Calculated properties

| Compound | Space group | Theory | Unit cell volume [Å³] | Number of atoms in the cell | Volume per atom [Å³] |
|---|---|---|---|---|---|
| ZnCu2Al3 | P4/mmm | OFR2 | 83.09 | 6 | 13.85 |